First-principles data

Within r2SCAN+rVV10, monoclinic Ra2CdO3 (C2/c) is found to have a net magnetic moment per f.u. of 0.00 μ_B.